Simulation summary

According to r2SCAN + spin-orbit coupling, tetragonal Zn<sub>2</sub>K<sub>3</sub>Cl<sub>2</sub>F<sub>5</sub> (I4/mmm, No. 139) has a valence-band spin-splitting energy of 0.00 meV, a linear-in-k valence-band spin-splitting parameter of 0.00 eV Å, a spin splitting of the conduction band of 0.00 meV and a conduction band spin splitting parameter α<sub>c</sub> of 0.00 eV Å.